First-principles data

Formula; Symmetry; Theory; Remark; Result
I4̄2d SiO₂ (001)/Ia3̄ AgSbF₆ (100) stack; -; r2SCAN+rVV10; -; minimum interfacial distance 1.59 angstrom
Ce2 Ga10 Ni1; #139; PBEsol; doubtful; near-EF spin polarization 47.43 %